{"formula": "Ti3Ag3Au", "sg": "Cmmm", "case": "-2.4% biaxial strain in the (010) plane", "xc": "PBEsol+DMFT", "electronic heat capacity coefficient γ [mJ/(mol K²)]": 19.026}
{"formula": "bismuth aluminum oxide BiAlO3", "sg": "Pmc21", "xc": "DFT (r2SCAN)", "vibrational entropy (50 K) [J/(mol K)]": 9.5, "vibrational entropy (100 K) [J/(mol K)]": 28.0, "vibrational entropy (200 K) [J/(mol K)]": 65.5, "vibrational entropy (298 K) [J/(mol K)]": 99.0, "vibrational entropy (600 K) [J/(mol K)]": 173.0, "vibrational entropy (1000 K) [J/(mol K)]": 233.5}
{"formula": "Ti2Co3Al2 intermetallic", "sg": "R3m", "case": "(11-20) slab, t_film = 4.1 Å", "xc": "PBEsol+DMFT", "electronic heat capacity coefficient γ [mJ/(mol K²)]": 101.78}
{"formula": "SrIrSn3 intermetallic", "sg": "I4mm", "xc": "DFT (r2SCAN)", "energy above hull [meV/atom]": 8, "cohesive energy [eV/atom]": 4.26, "states at Fermi level [per eV per atom]": 0.33, "unenhanced Sommerfeld coefficient [mJ/(mol K²)]": 3.90, "density [g/cm³]": 8.19, "formation energy with spin-orbit coupling [eV/atom]": -0.512}
{"formula": "Sc2RuIr intermetallic", "sg": "P4/mmm", "xc": "PBEsol+DMFT", "electronic heat capacity coefficient γ [mJ/(mol K²)]": 4.228}
{"formula": "Sc2SiS", "sg": "R-3m", "xc": "DFT (r2SCAN)", "vibrational entropy (50 K) [J/(mol K)]": 4.0, "vibrational entropy (100 K) [J/(mol K)]": 22.8, "vibrational entropy (200 K) [J/(mol K)]": 66.0, "vibrational entropy (298 K) [J/(mol K)]": 100.0, "vibrational entropy (600 K) [J/(mol K)]": 165.6, "vibrational entropy (1000 K) [J/(mol K)]": 215.6}
{"formula": "hafnium tantalum silicide Hf5TaSi4", "sg": "P4/m", "xc": "DFT (r2SCAN)", "energy above hull [meV/atom]": 5, "cohesive energy [eV/atom]": 6.68, "states at Fermi level [per eV per atom]": 0.52, "unenhanced Sommerfeld coefficient [mJ/(mol K²)]": 12.2, "density [g/cm³]": 11.25, "formation energy with spin-orbit coupling [eV/atom]": -0.840}
{"formula": "V7Ru5", "sg": "Cmmm", "xc": "DFT (r2SCAN)", "energy above hull [meV/atom]": 5, "cohesive energy [eV/atom]": 5.70, "states at Fermi level [per eV per atom]": 0.88, "unenhanced Sommerfeld coefficient [mJ/(mol K²)]": 25.0, "density [g/cm³]": 8.97}
{"formula": "strontium manganese hafnium nitride SrMnHf2N4", "sg": "Cmcm", "xc": "DFT (r2SCAN)", "energy above hull [meV/atom]": 24, "cohesive energy [eV/atom]": 6.08, "states at Fermi level [per eV per atom]": 0.09, "unenhanced Sommerfeld coefficient [mJ/(mol K²)]": 1.60, "density [g/cm³]": 8.83, "formation energy with spin-orbit coupling [eV/atom]": -1.469}
{"formula": "LaCeSbO2", "sg": "I4mm", "xc": "DFT (r2SCAN)", "energy above hull [meV/atom]": 0.0, "cohesive energy [eV/atom]": 6.18, "states at Fermi level [per eV per atom]": 0.50, "unenhanced Sommerfeld coefficient [mJ/(mol K²)]": 5.95, "density [g/cm³]": 6.63, "formation energy with spin-orbit coupling [eV/atom]": -2.954}
{"formula": "Ta2Nb5Sn intermetallic", "sg": "I4/mmm", "xc": "DFT (r2SCAN)", "energy above hull [meV/atom]": 89, "cohesive energy [eV/atom]": 6.47, "states at Fermi level [per eV per atom]": 1.08, "unenhanced Sommerfeld coefficient [mJ/(mol K²)]": 20.48, "density [g/cm³]": 10.6, "formation energy with spin-orbit coupling [eV/atom]": -0.057}
{"formula": "CrIr2Zn intermetallic", "sg": "Cmmm", "xc": "PBEsol+DMFT", "electronic heat capacity coefficient γ [mJ/(mol K²)]": 8.108}
{"formula": "CrPt6Au intermetallic", "sg": "P4/mmm", "xc": "DFT (r2SCAN)", "energy above hull [meV/atom]": 23, "cohesive energy [eV/atom]": 5.28, "states at Fermi level [per eV per atom]": 1.01, "unenhanced Sommerfeld coefficient [mJ/(mol K²)]": 19.12, "density [g/cm³]": 19.26, "formation energy with spin-orbit coupling [eV/atom]": -0.151}
{"formula": "Mn5ZnGa2 intermetallic", "sg": "I4/mmm", "xc": "DFT (r2SCAN)", "cohesive energy [eV/atom]": 3.05, "states at Fermi level [per eV per atom]": 0.50, "unenhanced Sommerfeld coefficient [mJ/(mol K²)]": 9.36, "density [g/cm³]": 7.18}
{"formula": "Mg5Pd6In intermetallic", "sg": "Immm", "xc": "DFT (r2SCAN)", "energy above hull [meV/atom]": 0.0, "cohesive energy [eV/atom]": 3.68, "states at Fermi level [per eV per atom]": 0.37, "unenhanced Sommerfeld coefficient [mJ/(mol K²)]": 10.6, "density [g/cm³]": 7.56}
{"formula": "Sc4TeSe", "sg": "P21/m", "xc": "DFT (r2SCAN)", "energy above hull [meV/atom]": 103, "cohesive energy [eV/atom]": 4.46, "states at Fermi level [per eV per atom]": 0.65, "unenhanced Sommerfeld coefficient [mJ/(mol K²)]": 9.12, "density [g/cm³]": 4.82, "formation energy with spin-orbit coupling [eV/atom]": -0.969}